Au2CaGaZn in I-4m2, No. 119 by DFT-r2SCAN -> DOS at the Fermi level 0.45 per eV per atom
AgAu3Sr3 in C2/m, No. 12 by DFT-r2SCAN -> DOS at the Fermi level 0.50 per eV per atom